Calculated properties

crystal	symmetry	system	theory	result
CuS4SbSn	Imma, orthorhombic	119Sn Mössbauer spectroscopy	DFT (r2SCAN)	δ(Sn) relative to CaSnO3 or SnO2 1.54 mm/s; Sn quadrupole splitting 0.33 mm/s; EFG tensor eigenvalue Vzz for Sn -3.96 ×10²¹ V/m²; asymmetry parameter of the electric field gradient at Sn 0.34
MoSnTi2	P4/mmm, tetragonal	119Sn Mössbauer spectroscopy	DFT (r2SCAN)	δ(Sn) relative to CaSnO3 or SnO2 1.49 mm/s; Sn quadrupole splitting -0.32 mm/s; EFG tensor eigenvalue Vzz for Sn 3.85 ×10²¹ V/m²; asymmetry parameter of the electric field gradient at Sn 0.00
Ga3Ni12Sn	P4/mmm, tetragonal	119Sn Mössbauer spectroscopy	DFT (r2SCAN)	δ(Sn) relative to CaSnO3 or SnO2 1.41 mm/s; Sn quadrupole splitting -0.17 mm/s; EFG tensor eigenvalue Vzz for Sn 2.01 ×10²¹ V/m²; asymmetry parameter of the electric field gradient at Sn 0.00
BaRh4Sn2Sr	P-6m2, hexagonal	119Sn Mössbauer spectroscopy	DFT (r2SCAN)	δ(Sn) relative to CaSnO3 or SnO2 1.64 mm/s; Sn quadrupole splitting -1.64 mm/s; EFG tensor eigenvalue Vzz for Sn 19.7 ×10²¹ V/m²; asymmetry parameter of the electric field gradient at Sn 0.00
Ga3Ir4SnSr2	P-4m2, tetragonal	119Sn Mössbauer spectroscopy	DFT (r2SCAN)	δ(Sn) relative to CaSnO3 or SnO2 1.64 mm/s; Sn quadrupole splitting 0.44 mm/s; EFG tensor eigenvalue Vzz for Sn -5.31 ×10²¹ V/m²; asymmetry parameter of the electric field gradient at Sn 0.00
Cs2S2Sn	P2_1/c, monoclinic	119Sn Mössbauer spectroscopy	r²SCAN+rVV10	δ(Sn) relative to CaSnO3 or SnO2 2.59 mm/s; Sn quadrupole splitting 1.63 mm/s; EFG tensor eigenvalue Vzz for Sn -18.6 ×10²¹ V/m²; asymmetry parameter of the electric field gradient at Sn 0.58
Cu5GeSn	P4/mmm, tetragonal	119Sn Mössbauer spectroscopy	DFT (r2SCAN)	δ(Sn) relative to CaSnO3 or SnO2 1.56 mm/s; Sn quadrupole splitting 0.80 mm/s; EFG tensor eigenvalue Vzz for Sn -9.70 ×10²¹ V/m²; asymmetry parameter of the electric field gradient at Sn 0.00
BaCuAuSn2	I-4m2	119Sn Mössbauer spectrum	DFT (r2SCAN)	δ(Sn) relative to CaSnO3 or SnO2 1.97 mm/s; Sn quadrupole splitting -0.90 mm/s; EFG tensor eigenvalue Vzz for Sn 10.5 ×10²¹ V/m²; asymmetry parameter of the electric field gradient at Sn 0.42
CdCl5RbSn	C2/c, monoclinic	119Sn Mössbauer spectroscopy	r²SCAN+rVV10	δ(Sn) relative to CaSnO3 or SnO2 4.36 mm/s; Sn quadrupole splitting 0.73 mm/s; EFG tensor eigenvalue Vzz for Sn -8.76 ×10²¹ V/m²; asymmetry parameter of the electric field gradient at Sn 0.06
CaO3Sn	P2_1/c, monoclinic	119Sn Mössbauer spectroscopy	DFT (r2SCAN)	δ(Sn) relative to CaSnO3 or SnO2 0.21 mm/s; Sn quadrupole splitting 1.10 mm/s; EFG tensor eigenvalue Vzz for Sn -12.7 ×10²¹ V/m²; asymmetry parameter of the electric field gradient at Sn 0.49
Hf2SnTa	P4/mmm, tetragonal	119Sn Mössbauer spectroscopy	DFT (r2SCAN)	δ(Sn) relative to CaSnO3 or SnO2 1.60 mm/s; Sn quadrupole splitting 0.13 mm/s; EFG tensor eigenvalue Vzz for Sn -1.52 ×10²¹ V/m²; asymmetry parameter of the electric field gradient at Sn 0.00
PdAgSn	P4/nmm	119Sn Mössbauer spectrum	DFT (r2SCAN)	δ(Sn) relative to CaSnO3 or SnO2 2.05 mm/s; Sn quadrupole splitting 0.63 mm/s; EFG tensor eigenvalue Vzz for Sn -7.60 ×10²¹ V/m²; asymmetry parameter of the electric field gradient at Sn 0.00
RuSnY2	P4/mmm, tetragonal	119Sn Mössbauer spectroscopy	DFT (r2SCAN)	δ(Sn) relative to CaSnO3 or SnO2 2.12 mm/s; Sn quadrupole splitting 1.37 mm/s; EFG tensor eigenvalue Vzz for Sn -16.5 ×10²¹ V/m²; asymmetry parameter of the electric field gradient at Sn 0.00
RbSbSnTe3	P2_1/m, monoclinic	119Sn Mössbauer spectroscopy	r²SCAN+rVV10	δ(Sn) relative to CaSnO3 or SnO2 2.81 mm/s; Sn quadrupole splitting 0.80 mm/s; EFG tensor eigenvalue Vzz for Sn -9.66 ×10²¹ V/m²; asymmetry parameter of the electric field gradient at Sn 0.04
La2SnTe5	Pbam, orthorhombic	119Sn Mössbauer spectroscopy	r²SCAN+rVV10	δ(Sn) relative to CaSnO3 or SnO2 2.40 mm/s; Sn quadrupole splitting 0.02 mm/s
Cs2SnZn	Cmcm, orthorhombic	119Sn Mössbauer spectroscopy	DFT (r2SCAN)	δ(Sn) relative to CaSnO3 or SnO2 2.00 mm/s; Sn quadrupole splitting -0.15 mm/s; EFG tensor eigenvalue Vzz for Sn 1.76 ×10²¹ V/m²; asymmetry parameter of the electric field gradient at Sn 0.43
In4SnTe5	I4/mmm, tetragonal	119Sn Mössbauer spectroscopy	r²SCAN+rVV10	δ(Sn) relative to CaSnO3 or SnO2 3.37 mm/s; Sn quadrupole splitting 0.12 mm/s; EFG tensor eigenvalue Vzz for Sn -1.40 ×10²¹ V/m²; asymmetry parameter of the electric field gradient at Sn 0.00
Rh5Si2SnY2	P4/mbm, tetragonal	119Sn Mössbauer spectroscopy	DFT (r2SCAN)	δ(Sn) relative to CaSnO3 or SnO2 1.51 mm/s; Sn quadrupole splitting -0.46 mm/s; EFG tensor eigenvalue Vzz for Sn 5.59 ×10²¹ V/m²; asymmetry parameter of the electric field gradient at Sn 0.00
Ti8Sn2Bi	C2/m	119Sn Mössbauer spectrum	DFT (r2SCAN)	δ(Sn) relative to CaSnO3 or SnO2 1.64 mm/s; Sn quadrupole splitting -0.63 mm/s; EFG tensor eigenvalue Vzz for Sn 7.40 ×10²¹ V/m²; asymmetry parameter of the electric field gradient at Sn 0.36
CuSn6Ti10	P-31m, trigonal	119Sn Mössbauer spectroscopy	DFT (r2SCAN)	δ(Sn) relative to CaSnO3 or SnO2 1.69 mm/s
Cs3Na2SnP3	Cmce	119Sn Mössbauer spectrum	r²SCAN+rVV10	δ(Sn) relative to CaSnO3 or SnO2 1.60 mm/s; Sn quadrupole splitting 0.70 mm/s; EFG tensor eigenvalue Vzz for Sn -7.38 ×10²¹ V/m²; asymmetry parameter of the electric field gradient at Sn 0.94
CdFr2Sn	Cmcm, orthorhombic	119Sn Mössbauer spectroscopy	DFT (r2SCAN)	δ(Sn) relative to CaSnO3 or SnO2 2.11 mm/s; Sn quadrupole splitting 0.34 mm/s; EFG tensor eigenvalue Vzz for Sn -3.61 ×10²¹ V/m²; asymmetry parameter of the electric field gradient at Sn 0.96